DFT results

Mg3B4O [P3m1]; DFT (r2SCAN); unit cell volume (Z = 2) 162.2 Å³
AgAu2Al3In [Amm2]; DFT (r2SCAN); unit cell volume 498.1 Å³; number of atoms in the cell 28
In3Bi3Te2Se4 [P1]; hybrid DFT (HSE06); unit cell volume (Z = 1) 389.0 Å³
Y3Rh2Zn3 [P-62m]; DFT (r2SCAN); unit cell volume 162.8 Å³; number of atoms in the cell 8
Ta5Au [Cmmm]; MS-PBEl; unit cell volume 209.5 Å³; number of atoms in the cell 12
AgAlGeO4 [C2]; MACE-MPA-0 (machine-learned potential); unit cell volume 631.8 Å³; number of atoms in the cell 42
B2NP [P-6m2]; SevenNet-l3i5+D3(BJ) (machine-learned potential) (remark: doubtful: it relaxed to a cell whose proportions differ from the given one's by over 8%); unit cell volume (Z = 1) 45.69 Å³
Ru3Au5 [C2/m]; DFT (r2SCAN); unit cell volume (Z = 20) 2568 Å³
Co3Pt3Ni2 [Fmmm]; DFT (r2SCAN); unit cell volume (Z = 4) 408.2 Å³
YPd2 [Fd-3m]; DFT-LDA; unit cell volume (Z = 8) 424.2 Å³
FeGaGe2 [C2/m]; DFT (r2SCAN); unit cell volume (16 atoms) 265.9 Å³; volume per atom 16.62 Å³
Ti2Nb2Ru [R-3m]; rev-vdW-DF2; unit cell volume (hexagonal axes, 15 atoms) 246.0 Å³
Fe3Al2 [Pmmm]; DFT (r2SCAN); unit cell volume (10 atoms) 124.1 Å³
yavapaiite-type SrGeP2O8 [C2/m]; vdW-DF2; unit cell volume (24 atoms) 312.1 Å³
BaSrZnO3 [Imm2]; CHGNet 0.3.0 (machine-learned potential); unit cell volume (Z = 2) 202.0 Å³
AgCuCo2O4 [P-6m2]; hybrid DFT (HSE06); unit cell volume (Z = 1) 82.74 Å³